We ran r2SCAN on Ru$_2$WTa$_3$ (Imma) and found that its energy above hull is 9 meV/atom, its cohesive energy is 7.76 eV/atom, its states at Fermi level is 0.55 per eV per atom, its unenhanced Sommerfeld coefficient is 7.80 mJ/(mol K²), its density is 16.03 g/cm³ and its formation energy with spin-orbit coupling is -0.356 eV/atom.

When AlAuNiHf (P$\bar{3}$m1) is calculated with PBEsol+DMFT, the electronic heat capacity coefficient γ is 5.172 mJ/(mol K²).

We ran PBEsol+DMFT on NbO$_2$ (Pa$\bar{3}$) and found that its electronic heat capacity coefficient γ is 9.765 mJ/(mol K²).

When Rh$_6$Y$_2$BC (Fm$\bar{3}$m) is calculated with r2SCAN, the energy above hull is 0.0 meV/atom, the cohesive energy is 6.17 eV/atom, the states at Fermi level is 0.65 per eV per atom, the unenhanced Sommerfeld coefficient is 15.2 mJ/(mol K²) and the density is 9.41 g/cm³.

We ran r2SCAN on NbTiZr$_2$ (Fm$\bar{3}$m) and found that its energy above hull is 78 meV/atom, its cohesive energy is 5.55 eV/atom, its states at Fermi level is 1.04 per eV per atom, its unenhanced Sommerfeld coefficient is 9.76 mJ/(mol K²) and its density is 6.43 g/cm³.

When Ga$_2$PdLaGe (Imm2) is calculated with r2SCAN, the energy above hull is 13 meV/atom, the cohesive energy is 4.29 eV/atom, the states at Fermi level is 0.24 per eV per atom, the unenhanced Sommerfeld coefficient is 2.80 mJ/(mol K²) and the density is 7.76 g/cm³.

When a (010) film of FeMn$_5$ (about 11 Å thick, with Cr for the outermost Mn) is calculated with PBEsol+DMFT, the electronic heat capacity coefficient γ is 33.276 mJ/(mol K²).

When InRhHf$_4$ (P4/mmm) is calculated with PBEsol+DMFT, the electronic heat capacity coefficient γ is 10.584 mJ/(mol K²).

We ran r2SCAN on LaPd2BiSb (P4/nmm) and found that its energy above hull is 20 meV/atom, its cohesive energy is 4.25 eV/atom, its states at Fermi level is 0.50 per eV per atom, its unenhanced Sommerfeld coefficient is 5.85 mJ/(mol K²), its density is 9.47 g/cm³ and its formation energy with spin-orbit coupling is -0.837 eV/atom.

When FeMnTi$_2$ (P4/mmm) is calculated with PBEsol+DMFT, the electronic heat capacity coefficient γ is 13.820 mJ/(mol K²).

We ran r2SCAN on Fe$_{14}$MnSi (Cmmm) and found that its energy above hull is 37 meV/atom, its cohesive energy is 4.61 eV/atom, its states at Fermi level is 0.62 per eV per atom, its unenhanced Sommerfeld coefficient is 23.5 mJ/(mol K²) and its density is 7.66 g/cm³.

We ran PBEsol+DMFT at 600 K with a fixed double counting on CrMgC (Pbcm) (double counting: fixed, bands: pbesol, kelvin: 600) and found that its magnetic ions' share of the states at the poorer edge of the gap by DMFT, taken as 0 if there is no gap or a wide band sets it is 0.00 % and its electronic heat capacity coefficient by DMFT is 7.2 mJ/(mol K²).

When Ti4Co16CuNi3 (P-43m) is calculated with PBEsol+DMFT, the electronic heat capacity coefficient γ is 280.8 mJ/(mol K²).

When MgAgP (P4/nmm) is calculated with PBEsol, the entropy at 298.15 K is 104.04 J/(mol K).

When SnGa$_6$Zn$_2$ (C2/m) is calculated with r2SCAN, the energy above hull is 85 meV/atom, the cohesive energy is 2.50 eV/atom, the states at Fermi level is 0.34 per eV per atom, the unenhanced Sommerfeld coefficient is 7.20 mJ/(mol K²), the density is 6.64 g/cm³ and the formation energy with spin-orbit coupling is 0.086 eV/atom.

When Li$_2$WO$_6$Te (P2$_1$/c) is calculated with r2SCAN, the isochoric heat capacity (50 K) is 31 J/(mol K), the isochoric heat capacity (100 K) is 77 J/(mol K), the isochoric heat capacity (200 K) is 148 J/(mol K), the isochoric heat capacity (298 K) is 186 J/(mol K), the isochoric heat capacity (600 K) is 228 J/(mol K) and the isochoric heat capacity (1000 K) is 241 J/(mol K).

We ran r2SCAN on Ti2Rh3 (I4/mmm) and found that its energy above hull is 81 meV/atom, its cohesive energy is 5.90 eV/atom, its states at Fermi level is 0.75 per eV per atom, its unenhanced Sommerfeld coefficient is 8.80 mJ/(mol K²) and its density is 9.16 g/cm³.

When MoCoB (Pnma) is calculated with r2SCAN, the energy above hull is 5 meV/atom, the cohesive energy is 5.90 eV/atom, the states at Fermi level is 0.26 per eV per atom, the unenhanced Sommerfeld coefficient is 1.86 mJ/(mol K²) and the density is 9.11 g/cm³.

When Zn$_{12}$Sm (I4/mmm) is calculated with r2SCAN, the isochoric heat capacity (50 K) is 126 J/(mol K), the isochoric heat capacity (100 K) is 238 J/(mol K), the isochoric heat capacity (200 K) is 298 J/(mol K), the isochoric heat capacity (298 K) is 312 J/(mol K), the isochoric heat capacity (600 K) is 321 J/(mol K) and the isochoric heat capacity (1000 K) is 324 J/(mol K).

We ran r2SCAN on FeSi (P2$_1$/c) and found that its energy above hull is 45 meV/atom, its cohesive energy is 4.90 eV/atom, its states at Fermi level is 0.40 per eV per atom, its unenhanced Sommerfeld coefficient is 1.90 mJ/(mol K²) and its density is 6.36 g/cm³. Experimentally, FeSi (cubic, P213) has a Sommerfeld coefficient of 5.1 mJ/(mol K²) (linear term below 0.1 K, from defect-induced carriers) and a density of 6.1 g/cm³ (298 K).

When MnMoTaTi (P4mm) is calculated with r2SCAN, the energy above hull is 76 meV/atom, the cohesive energy is 5.46 eV/atom, the states at Fermi level is 1.02 per eV per atom, the unenhanced Sommerfeld coefficient is 9.60 mJ/(mol K²), the density is 9.96 g/cm³ and the formation energy with spin-orbit coupling is -0.089 eV/atom.

When Co$_3$HfSc$_2$ (P4/mmm) is calculated with PBEsol+DMFT, the electronic heat capacity coefficient γ is 22.422 mJ/(mol K²).

When RuFe$_2$Si (Pmmm) is calculated with r2SCAN, the energy above hull is 72 meV/atom, the cohesive energy is 5.35 eV/atom, the states at Fermi level is 0.42 per eV per atom, the unenhanced Sommerfeld coefficient is 3.96 mJ/(mol K²) and the density is 8.27 g/cm³.

When Tl$_2$AuLa (I4/mmm) is calculated with r²SCAN, harmonic, at constant volume, the harmonic heat capacity at 298 K by r2SCAN is 98.8 J/(mol K).